Calculated properties

- Ba₂Co₅Ge₄ (C2/m): DFT-r2SCAN log moment slope with log volume 1.70, hydrostatic bulk modulus 63.9 GPa
- Al₄Ni₂Pt (R3̄m): SevenNet-l3i5 (machine-learned potential) (remark: without LO-TO splitting) top optical phonon 332 cm-1
- Sc₂Se₃ (R3̄m): r2SCAN+rVV10 exfoliation energy 17.7 meV/Å², exfoliation energy 46 meV/atom, layer ionisation energy 6.68 eV, layer electron affinity 4.90 eV
- In(101) bonded to YAlO₃(100) (orthorhombic perovskite structure): r2SCAN+rVV10 (remark: this method failed a lab check: a work of adhesion's change between two substrates) work of separation 0.75 J/m², work of adhesion (at most twice the metal's surface energy) 0.75 J/m², contact angle 64 degrees